SrCa2I6 (space group P-6) | DFT (LDA) | unit cell volume (9 atoms): 294.0 Å³
LiBe2O2 (space group R-3m) | r²SCAN+rVV10 | unit cell volume (hexagonal axes, Z = 3): 120.0 Å³
CuAl (space group P4/mmm) | PBE+rVV10L | unit cell volume: 26.76 Å³ | number of formula units Z: 1
GaAlBP3 (space group Imm2) | DFT-PBEsol (remark: doubtful: it relaxed to a cell whose proportions differ from the given one's by over 8%) | unit cell volume: 205.4 Å³ | number of formula units Z: 2 | volume per atom: 17.12 Å³
Y2VNi9 (space group P4/mmm) | DFT-r2SCAN | unit cell volume (12 atoms): 154.6 Å³
B4SbAs3 (space group P-43m) | DFT (LDA) | unit cell volume: 114.1 Å³ | number of formula units Z: 1
TlBeBr3 (space group C2/m) | r²SCAN+rVV10 | unit cell volume (20 atoms): 561.2 Å³
SrZnSn (space group P63/mmc) | DFT-r2SCAN | unit cell volume: 169.3 Å³ | number of atoms in the cell: 6 | volume per atom: 28.21 Å³
Ti2AlN (space group P63/mmc) | PW91 | unit cell volume (Z = 2): 106.8 Å³
Au3Ge2Si3P6 (space group I-43m) | DFT-r2SCAN | unit cell volume (Z = 4): 1048 Å³ | volume per atom: 18.72 Å³
Li3AlF6 (space group R3) | DFT-r2SCAN | unit cell volume (hexagonal axes, 30 atoms): 275.7 Å³
merwinite (Ca3MgSi2O8) | DFT-r2SCAN | unit cell volume (Z = 4): 655.2 Å³
BaSrTe2 (space group P4/mmm) | DFT-PBEsol | unit cell volume: 156.8 Å³ | number of atoms in the cell: 4
TlGaI4 (space group P21/c) | r²SCAN+rVV10 | unit cell volume (24 atoms): 978.2 Å³
Zr4PtZn (space group C2/m) | PET-OMat-S (machine-learned potential) | unit cell volume (Z = 2): 243.5 Å³
Sc2Re3Al (space group P63/mmc) | DFT-r2SCAN | unit cell volume (Z = 2): 204.5 Å³
rock salt NaBr | DFT-PBEsol | unit cell volume (8 atoms): 209.0 Å³ | volume per atom: 26.12 Å³
CdHgSSe (space group Cm) | Stillinger-Weber (force field) | unit cell volume (24 atoms): 633.4 Å³ | volume per atom: 26.39 Å³
Cs2Cu2TeSe (space group Pm) | MACE-MPA-0 (machine-learned potential) | unit cell volume: 244.1 Å³ | number of formula units Z: 1 | volume per atom: 40.69 Å³
TiTaPd4 (space group P4/mmm) | DFT-r2SCAN | unit cell volume: 93.24 Å³ | number of atoms in the cell: 6 | volume per atom: 15.54 Å³
HgReF6 (space group P-1) | r²SCAN+rVV10 | unit cell volume (8 atoms): 122.1 Å³
Pd4Ag3Al (space group I4/mmm) | r²SCAN+SOC | unit cell volume: 248.9 Å³ | number of formula units Z: 2
Nb18CrGa11 (space group C2) | DFT-PBEsol | unit cell volume (Z = 2): 983.4 Å³
Pt | DFT-r2SCAN | unit cell volume: 61.31 Å³ | number of atoms in the cell: 4
Cs2PbF2Cl2 (space group I4/mmm) | DFT-r2SCAN | unit cell volume (14 atoms): 417.7 Å³
GaSeCl (space group P21/m) | SevenNet-0+D3(BJ) (machine-learned potential) (remark: doubtful: it relaxed to a cell whose proportions differ from the given one's by over 8%) | unit cell volume (Z = 2): 153.1 Å³
wurtzite MgS | DFT-r2SCAN | unit cell volume (Z = 2): 90.29 Å³
Al2RuO5 (space group P-3m1) | DFT-r2SCAN | unit cell volume: 94.00 Å³ | number of formula units Z: 1 | volume per atom: 11.75 Å³
Ta4GeSiN2 (space group P-6m2) | DFT-r2SCAN | unit cell volume: 109.7 Å³ | number of formula units Z: 1
HfTiTa2Ge2 (space group P4mm) | HISS | unit cell volume: 104.9 Å³ | number of atoms in the cell: 6
HfZrPtSe6 (space group P3m1) | DFT (LDA) | unit cell volume: 199.0 Å³ | number of formula units Z: 1
AuCu2AsS4 (space group P-42m) | DFT-PBE | unit cell volume (8 atoms): 161.8 Å³ | volume per atom: 20.23 Å³